Simulation summary

| formula | symmetry | system | theory | remark | result |
|---|---|---|---|---|---|
| C$_{7}$H$_{14}$N$_{2}$O$_{4}$ | #2 | $\mathrm{Cl_{O}}$, site 2i at 0.37 0.53 0.31 | r2SCAN+rVV10 with HSE06 band edges | - | zero-phonon transition energy for hole capture by the q = 0 defect 3.43 eV; lattice relaxation energy for hole capture by the 0 charge state 1.81 eV; mean phonon energy ħω for hole capture at q = 0 129 meV; classical activation energy for non-radiative capture of a hole by the defect with charge 0 0.37 eV; PL band maximum ħω_max for radiative capture of a VBM hole in charge state 0 1.63 eV; emission linewidth at room temperature for hole capture by the 0 charge state 1.14 eV |
| AgCu$_{2}$PS$_{4}$ | #121 | $\mathrm{H_{i}}$ | r2SCAN with HSE06 band edges | - | zero-phonon transition energy for hole capture by the q = 0 defect 1.69 eV; lattice relaxation energy for hole capture by the 0 charge state 0.53 eV; mean phonon energy ħω for hole capture at q = 0 23 meV; S (Huang–Rhys, lower bound) for h⁺ capture at q = 0 22.8; classical activation energy for non-radiative capture of a hole by the defect with charge 0 0.64 eV; PL band maximum ħω_max for radiative capture of a VBM hole in charge state 0 1.16 eV |
| alpha-BeI$_{2}$ | #72 | $\mathrm{V_{Be}}$ | r2SCAN+rVV10 with HSE06 band edges | - | 0–0 transition energy for electron capture starting from charge state -1 2.48 eV; lattice reorganization energy λ (e⁻ capture, initial q = -1) 0.84 eV; mean phonon energy ħω for electron capture at q = -1 25 meV; classical energy barrier to non-radiative electron capture by the defect in charge state -1 0.79 eV; emission peak energy for radiative electron capture in charge state -1 1.64 eV; PL band width W(300 K) for electron capture by the -1 state 0.51 eV |
| wolframite-type InNbO$_{4}$ | - | $\mathrm{Nb_{In}}$ | r2SCAN with HSE06 band edges | - | zero-phonon transition energy for hole capture by the q = +1 defect 3.68 eV; lattice relaxation energy for hole capture by the +1 charge state 0.62 eV; mean phonon energy ħω for hole capture at q = +1 82 meV; PL band maximum ħω_max for radiative capture of a VBM hole in charge state +1 3.06 eV |
| zinc-blende ZnSe | F-43m | Cu on Zn's site | HSE06 | further charges may be stable | 0–0 transition energy for electron capture starting from charge state 0 1.70 eV; lattice reorganization energy λ (e⁻ capture, initial q = 0) 0.19 eV; mean phonon energy ħω for electron capture at q = 0 25 meV; Huang–Rhys factor S (lower bound, electron capture, q = 0) 7.5; classical energy barrier to non-radiative electron capture by the defect in charge state 0 3.06 eV; emission peak energy for radiative electron capture in charge state 0 1.51 eV |
| Mg$_{2}$GeSe$_{4}$ | #62 | $\mathrm{Se_{Ge}}$ | r2SCAN with HSE06 band edges | further charges may be stable | zero-phonon transition energy for hole capture by the q = -1 defect 1.69 eV; lattice relaxation energy for hole capture by the -1 charge state 0.87 eV; mean phonon energy ħω for hole capture at q = -1 13 meV; S (Huang–Rhys, lower bound) for h⁺ capture at q = -1 67.6; classical activation energy for non-radiative capture of a hole by the defect with charge -1 0.19 eV; PL band maximum ħω_max for radiative capture of a VBM hole in charge state -1 0.82 eV |
| columbite MgNb$_{2}$O$_{6}$ | - | $\mathrm{Mg_{i}}$ | r2SCAN with HSE06 band edges | - | zero-phonon transition energy for hole capture by the q = +1 defect 4.17 eV; lattice relaxation energy for hole capture by the +1 charge state 1.01 eV; PL band maximum ħω_max for radiative capture of a VBM hole in charge state +1 3.16 eV; emission linewidth at room temperature for hole capture by the +1 charge state 0.67 eV |
| ordered ZnTe$_{0.25}$Se$_{0.75}$ | #215 | $\mathrm{Fe_{Zn}}$ | r2SCAN+rVV10 with HSE06 band edges | - | 0–0 transition energy for electron capture starting from charge state +1 1.55 eV; lattice reorganization energy λ (e⁻ capture, initial q = +1) 0.17 eV; mean phonon energy ħω for electron capture at q = +1 23 meV; Huang–Rhys factor S (lower bound, electron capture, q = +1) 7.3; classical energy barrier to non-radiative electron capture by the defect in charge state +1 2.80 eV; emission peak energy for radiative electron capture in charge state +1 1.38 eV |
| Sr$_{3}$AlP$_{3}$ | #64 | $\mathrm{Li_{Sr}}$, site 8f at 0 0.17 0.15 | r2SCAN+rVV10 with HSE06 band edges | further charges may be stable | 0–0 transition energy for electron capture starting from charge state 0 1.41 eV; lattice reorganization energy λ (e⁻ capture, initial q = 0) 0.33 eV; mean phonon energy ħω for electron capture at q = 0 29 meV; Huang–Rhys factor S (lower bound, electron capture, q = 0) 11.4; classical energy barrier to non-radiative electron capture by the defect in charge state 0 0.86 eV; emission peak energy for radiative electron capture in charge state 0 1.07 eV |
| ZnBeTe$_{2}$ | #31 | $\mathrm{Zn_{Te}}$, site 2a at 0 0.86 0.23 | r2SCAN+rVV10 with HSE06 band edges | - | zero-phonon transition energy for hole capture by the q = -1 defect 1.34 eV; lattice relaxation energy for hole capture by the -1 charge state 0.29 eV; mean phonon energy ħω for hole capture at q = -1 28 meV; classical activation energy for non-radiative capture of a hole by the defect with charge -1 0.93 eV; PL band maximum ħω_max for radiative capture of a VBM hole in charge state -1 1.05 eV; emission linewidth at room temperature for hole capture by the -1 charge state 0.30 eV |
| Al4CO4 | Cmc21 | O vacancy, site 4a at 0 0.2 0.84 | r2SCAN with HSE06 band edges | - | 0–0 transition energy for electron capture starting from charge state +1 2.92 eV; lattice reorganization energy λ (e⁻ capture, initial q = +1) 1.20 eV; mean phonon energy ħω for electron capture at q = +1 59 meV; Huang–Rhys factor S (lower bound, electron capture, q = +1) 20.3; classical energy barrier to non-radiative electron capture by the defect in charge state +1 0.62 eV; emission peak energy for radiative electron capture in charge state +1 1.72 eV |
| Sr$_{3}$GeO$_{5}$ | #130 | $\mathrm{N_{O}}$, site 16g at 0.16 0.58 0.4 | r2SCAN with HSE06 band edges | - | 0–0 transition energy for electron capture starting from charge state 0 3.15 eV; lattice reorganization energy λ (e⁻ capture, initial q = 0) 1.02 eV; mean phonon energy ħω for electron capture at q = 0 54 meV; Huang–Rhys factor S (lower bound, electron capture, q = 0) 19.1; emission peak energy for radiative electron capture in charge state 0 2.13 eV |
| AgInW$_{2}$O$_{8}$ | #13 | $\mathrm{In_{W}}$ | r2SCAN with HSE06 band edges | further charges may be stable | 0–0 transition energy for electron capture starting from charge state -1 2.18 eV; lattice reorganization energy λ (e⁻ capture, initial q = -1) 0.33 eV; mean phonon energy ħω for electron capture at q = -1 62 meV; Huang–Rhys factor S (lower bound, electron capture, q = -1) 5.3; classical energy barrier to non-radiative electron capture by the defect in charge state -1 2.62 eV; emission peak energy for radiative electron capture in charge state -1 1.85 eV |
| Na$_{14}$Cd$_{2}$O$_{9}$ | #147 | $\mathrm{N_{O}}$, site 6g at 0.04 0.69 0.66 | r2SCAN with HSE06 band edges | - | zero-phonon transition energy for hole capture by the q = -1 defect 2.56 eV; lattice relaxation energy for hole capture by the -1 charge state 0.65 eV; mean phonon energy ħω for hole capture at q = -1 44 meV; S (Huang–Rhys, lower bound) for h⁺ capture at q = -1 14.7; classical activation energy for non-radiative capture of a hole by the defect with charge -1 1.42 eV; PL band maximum ħω_max for radiative capture of a VBM hole in charge state -1 1.91 eV |
| orthorhombic CdP$_{2}$ | - | $\mathrm{Se_{P}}$, site 4a at 0.01 0.73 0.15 | r2SCAN with HSE06 band edges | further charges may be stable | zero-phonon transition energy for hole capture by the q = -1 defect 1.44 eV; lattice relaxation energy for hole capture by the -1 charge state 0.39 eV; mean phonon energy ħω for hole capture at q = -1 19 meV; S (Huang–Rhys, lower bound) for h⁺ capture at q = -1 20.9; classical activation energy for non-radiative capture of a hole by the defect with charge -1 0.70 eV; PL band maximum ħω_max for radiative capture of a VBM hole in charge state -1 1.05 eV |
| Ba$_{2}$LaNbO$_{6}$ | #12 | $\mathrm{La_{Ba}}$ | r2SCAN with HSE06 band edges | further charges may be stable | zero-phonon transition energy for hole capture by the q = 0 defect 4.10 eV; lattice relaxation energy for hole capture by the 0 charge state 0.86 eV; mean phonon energy ħω for hole capture at q = 0 75 meV; S (Huang–Rhys, lower bound) for h⁺ capture at q = 0 11.4; classical activation energy for non-radiative capture of a hole by the defect with charge 0 3.08 eV; PL band maximum ħω_max for radiative capture of a VBM hole in charge state 0 3.25 eV |